First-principles data

Crystal  Space group  Case  Theory  Result
ZnRhF5  C2/c  (11-1) surface, ending in half a plane of Rh over F  r2SCAN  surface relaxation Δz of the outer Rh atoms (relative to the slab center, outward positive) -1.04 angstrom
Ta<sub>2</sub>Bi<sub>2</sub>SrO<sub>9</sub>  Aea2  (100) face, outermost layer half a plane of O, subsurface SrBi<sub>2</sub>Ta<sub>2</sub>O<sub>3</sub>  r2SCAN  surface relaxation Δz of the outer O atoms (relative to the slab center, outward positive) -0.19 angstrom
Rb<sub>2</sub>CsSiF<sub>7</sub>  P4/mbm  (100) face, outermost layer Rb, subsurface F  r2SCAN  surface relaxation Δz of the outer Rb atoms (relative to the slab center, outward positive) -0.21 angstrom
Sr<sub>2</sub>SiO<sub>3</sub>Cl<sub>2</sub>  I4/m  (101) face, outermost layer half a plane of Cl, subsurface Sr, OCl, Sr, Cl, O, half a plane of Cl and SrSi  r2SCAN  surface relaxation Δz of the outer Cl atoms (relative to the slab center, outward positive) -0.18 angstrom